DFT results

Calculations on Al2LuSi2 (P-3m1) (+1.6% biaxial strain in the (0001) plane) with DFT (r2SCAN) yield a density of states N(E) averaged over approximately EF ± 0.2 eV of 0.265 states/eV per atom, an E_strain of 4.991 meV atom⁻¹ and a mean in-plane stress σ∥ (positive = tensile) of 2.516 GPa.
With DFT (r2SCAN), we obtain for a (110)-oriented film of SnPtSc2 (about 9 Å thick (on the ordered crystal's own axes), with Hf for the outermost Sc) a density of states N(E) averaged over approximately EF ± 0.2 eV of 0.878 states/eV per atom.